First-principles data

Mg2In (P-62m, #189); r2SCAN; ρ_a(300 K): 16 μΩ-cm; electrical resistivity along the c axis at 300 K: 9.8 μΩ-cm
YNi2Si2 (I4/mmm, #139); r2SCAN; ρ_a(300 K): 21 μΩ-cm; electrical resistivity along the c axis at 300 K: 12 μΩ-cm
Sc3SiS2 (Immm, #71); r2SCAN; ρ_a(300 K): 18 μΩ-cm; ρ_b(300 K): 16 μΩ-cm; electrical resistivity along the c axis at 300 K: 18 μΩ-cm
ThCu2 (P6/mmm, #191); r2SCAN; ρ_a(300 K): 21 μΩ-cm; electrical resistivity along the c axis at 300 K: 37 μΩ-cm
Sc4AsTe3 (Cmmm, #65); r2SCAN; ρ_a(300 K): 62 μΩ-cm; ρ_b(300 K): 43 μΩ-cm; electrical resistivity along the c axis at 300 K: 37 μΩ-cm
Fe4CoGe2 (R-3m, #166); PBEsol; ρ_a(300 K): 16 μΩ-cm; electrical resistivity along the c axis at 300 K: 42 μΩ-cm